Computed values

1. K3Fe(PO4)2 [No. 164]: r2SCAN+U unit-cell volume 188.6 Å³, number of atoms in the cell 14
2. AuAgIn8 [No. 21]: GGA-PBE cell volume V (Z = 2) 518.0 Å³